Calculated properties

crystal & symmetry & theory & result \\
\hline
TaLuLaAsO$_{8}$ & Cm & GGA-PBEsol & volume of the conventional unit cell (24 atoms) 297.2 Å³ \\
UCaRbI$_{6}$ & P-31c & r2SCAN+U & cell volume (18 atoms) 904.1 Å³; volume per atom 50.23 Å³ \\